{"formula": "Rh₂S₃", "sg": "Pbcn", "xc": "r²SCAN", "magnetic moment [μB/formula unit]": 0.00}
{"formula": "NaHg", "sg": "Pm3̄m", "xc": "r²SCAN", "magnetic moment [μB/formula unit]": 0.00}
{"formula": "KZn(BH₄)₃", "sg": "R3", "xc": "r2SCAN+rVV10", "magnetic moment [μB/formula unit]": 0.00}
{"formula": "MgCo₂O₃", "sg": "P3m1", "xc": "PBE", "remark": "not the ground state", "magnetic moment [μB/formula unit]": 5.93}